SevenNet-0 (machine-learned potential) predicts that Al2BaRh3 (#191) has a second-order elastic constant C44 of 48.40 GPa, a Poisson's ratio νH in the Hill approximation of 0.345, a polycrystalline longitudinal sound velocity of 4.607 km/s, a transverse elastic wave velocity in the polycrystal of 2.244 km/s and an elastic-constant Debye temperature TD of 283.8 K.